tetragonal Hf4PtPd intermetallic [P4/mmm] / MACE-MPA-0 (machine-learned potential) / unit cell volume (Z = 1): 116.6 Å³
monoclinic NaSrCd2GeBi [P21/m] / r2SCAN / unit cell volume (Z = 2): 328.3 Å³
B2 ruthenium aluminide / AM05 / unit-cell volume (2 atoms): 26.31 Å³
monoclinic B2S2O9 [C2] / r2SCAN+rVV10 / volume of the unit cell: 271.7 Å³ / number of formula units Z: 2 / volume per atom: 10.45 Å³
rhombohedral AgIrS2 (silver iridium sulfide) [R3m] / r2SCAN / unit-cell volume (hexagonal axes): 221.9 Å³ / number of formula units Z: 3 / volume per atom: 18.49 Å³
tetragonal SrPbP (strontium lead phosphide) [P4/nmm] / r2SCAN+SOC / unit cell volume: 180.6 Å³ / number of atoms in the cell: 6
O3-potassium chromium disulfide / PBEsol / cell volume V (hexagonal axes): 235.5 Å³ / number of atoms in the cell: 12 / volume per atom: 19.62 Å³
trigonal NbSiC2 [P3m1] / PBEsol / unit cell volume: 96.77 Å³ / number of atoms in the cell: 8
monoclinic CuAlSeS [Cm] / SevenNet-0 (machine-learned potential) / volume of the unit cell: 493.7 Å³ / number of atoms in the cell: 24 / volume per atom: 20.57 Å³
trigonal Mg3Cd2HgTe6 (magnesium cadmium mercury telluride) [P3m1] / PET-MAD-S 1.6 (machine-learned potential) / unit cell volume: 415.0 Å³ / number of formula units Z: 1 / volume per atom: 34.59 Å³
M-niobia [I4/mmm] / PET-OMat-S (machine-learned potential) / unit cell volume: 1667 Å³ / number of formula units Z: 16
Ca4Ir2Si [P4/mmm] / r2SCAN / unit-cell volume (7 atoms): 165.9 Å³ / volume per atom: 23.70 Å³